Calculated properties

Task: estimate the r2SCAN with HSE06 band edges result for a titanium-on-aluminum substitution in defect-spinel aluminum sulfide (site 16h at 0 0.02 0.67).
Answer: emission width at 300 K (electron capture at charge +1) 0.37 eV

Q: What does r2SCAN+rVV10 with HSE06 band edges give for interstitial Mo in alpha-MoO3 (Pnma) (remark: further charges may be stable)?
A: The emission width at 300 K (electron capture at charge +5) is 0.25 eV.